First-principles data

| Compound | Space group | System | Functional | Remark | Result | measured |
|---|---|---|---|---|---|---|
| CoS2(100) (Pa-3)/Cu2ZnSnSe4(100) (I-4) | - | - | r²SCAN+rVV10 | - | shortest interatomic distance across the interface 2.33 Å; interface dipole potential step ΔV 0.106 eV | - |
| CaZnGe | #187 | neutral Va_Zn center (site 1 of 2), 36-atom supercell, elemental reference states | r2SCAN meta-GGA | - | formation energy E_f 1.3 eV | - |
| Zr6SnBi | #38 | - | r2SCAN meta-GGA | - | Re ε_r at 633 nm wavelength 1.5; imaginary relative permittivity (2nk) at 633 nm 23 | - |
| Mg2CdZnO4 | #121 | Cd_Zn center, growth conditions most conducive to defect formation | r²SCAN with HSE06 band edges | further charges may be stable | charge-state 0 formation energy (E_F at the VB maximum) 0.45 eV | - |
| anti-Ruddlesden-Popper Sr4Sb2O | I4/mmm | - | r²SCAN+rVV10 | - | compression modulus 47 GPa | - |
| BaLa2Fe2O7 | #139 | - | r²SCAN+U | - | shortest Fe–O distance 1.98 Å; shortest La–O distance 2.33 Å; shortest Ba–O distance 2.79 Å | - |
| YZrZn | #63 | - | r2SCAN meta-GGA | - | R(450 nm) 56 %; R(550 nm) 54 %; R(633 nm) 51 %; R(650 nm) 51 % | - |
| ZnPSeS2 | #12 | - | r²SCAN+rVV10 | - | averaged Zn self-IFC 51 N/m; averaged P self-IFC 352 N/m; averaged Se self-IFC 134 N/m; averaged S self-IFC 148 N/m | - |
| Ca4As2S | I-42d | - | r2SCAN meta-GGA | - | volume 25 Å3/atom | - |
| MgAu2Ga2 | #194 | - | r2SCAN meta-GGA | - | compression modulus 87 GPa | - |
| Y6CuAg5 | Immm | - | r2SCAN meta-GGA | - | bare Drude plasma energy 4.74 eV; lowest of the three principal unscreened plasma energies 4.68 eV; energy of the lowest plasmon mode 11.51 eV; localized surface plasmon resonance quality factor −ε_1/ε_2 at 633 nm 0.58; absorptance averaged over the solar spectrum in the opaque limit 38 %; visible light transmittance of a 10 nm film 52 % | - |
| rhombohedral BaTiO3 | - | - | HSE06 hybrid DFT | - | calculated minimum direct band gap 4.33 eV; calculated E_g (with SOC) 3.95 eV | BaTiO3 (perovskite, P4mm): band gap = 3.3 eV (approximate); BaTiO3 (tetragonal, P4mm): smallest direct gap = 3.05 eV (single crystal, 298 K, from k^2 extrapolation, optical absorption edge) |
| La6Bi2Te3Se | C2/m | - | r²SCAN+rVV10 | - | selenium 4p band centre (filled states only, Fermi level at zero) -4.46 eV | - |
| MgAgP | F-43m | at 300 K | r2SCAN meta-GGA | - | lattice contribution to the thermal conductivity 3.0 W/(m K); phonon thermal conductivity of the isotopically pure crystal 3.0 W/(m K); lattice thermal conductivity at a crystallite size of 100 nm 1.9 W/(m K); thermal diffusivity of the lattice 1.5 mm²/s; isochoric heat capacity Cv 2.03 MJ/(m³ K); C_v-weighted anharmonic phonon linewidth as % of frequency 4.0 | - |
| Sc2Ga3Al3 | #47 | - | r2SCAN meta-GGA | - | avg. Bader charge (Sc) 1.32 e; avg. Bader charge (Ga) -0.93 e; avg. Bader charge (Al) 0.05 e | - |
| Pd3ZnO6 | Cmmm | - | r²SCAN+rVV10 | - | calculated smallest direct gap 0.347 eV | - |
| CoGe | P6/mmm | - | r2SCAN meta-GGA | - | compression modulus 178 GPa | - |
| Cs2U2W2O13 | P-1 | - | r2SCAN meta-GGA | - | electron effective mass m* 2.30 m_e | - |
| a-Si4N2O5 | - | W_Si center, site-averaged value, E_F = E_v, elemental references W (bcc, A2) and Si | r2SCAN meta-GGA | the same calculation in HSE06 failed its lab check in oxides; a learned potential made the glass | formation energy of the +2 charge state 2.98 eV; formation energy of the +1 charge state 2.96 eV; formation energy of the 0 charge state 4.68 eV; formation energy of the -1 charge state 7.60 eV | - |
| LaFe2SnO6 | P1 | - | r²SCAN+U | - | Sn 5s PDOS per atom integrated over occupied states 0.7; centroid of the occupied Sn 5s PDOS (E_VBM = 0) -7.60 eV; Sn 5p PDOS per atom integrated over occupied states 0.9; centroid of the occupied Sn 5p PDOS (E_VBM = 0) -5.13 eV; O 2p PDOS per atom integrated over occupied states 5.0; centroid of the occupied O 2p PDOS (E_VBM = 0) -3.73 eV | - |
| MgGaAl | I4mm | - | HSE06 hybrid DFT | - | compression modulus 57 GPa | - |
| Ce3CoSn | #221 | - | DFT (PBEsol) | without LO-TO splitting | highest-frequency Γ mode without LO–TO splitting 173 cm-1 | - |
| Sr2Pd4Ga3Si | #115 | - | r2SCAN meta-GGA | - | intraband plasma frequency 4.53 eV; rms electron group velocity at E_F 5.82 ×10⁵ m/s; ρλ 14.7 ×10⁻¹⁶ Ω m²; plasma frequency along the direction where it is lowest 3.09 eV; Drude plasma energy (maximum over directions) 5.11 eV; product of bulk resistivity and mean free path (ρ_0λ) along the optimal axis 11.7 ×10⁻¹⁶ Ω m² | - |
| Pd4SiP | Pnma | - | r2SCAN meta-GGA | - | interband imaginary permittivity ε″ at 3 eV 13; interband imaginary permittivity ε″ at 5 eV 7.5 | - |